Simulation summary

Crystal  Space group  measured  Method  Formation enthalpy [eV atom⁻¹]
NiS2  Pnnm  NiS2 (Pa-3): formation enthalpy -131.4 kJ/mol (298 K)  DFT-LDA  -0.50